First-principles data

r²SCAN+D3(BJ) gives an atomically thin sheet of CdI2-type TiTe2 (1-layer-thick film) a cleavage energy of 0.42 J/m2. LDA gives a sheet of alpha-TiNI in Pmmn (2 layers) a cleavage energy of 0.15 J/m2.